crystal, space group, functional, magnetic moment per formula unit [μB]
MnCoNi₆, "P4/mmm, #123", PW91, 8.6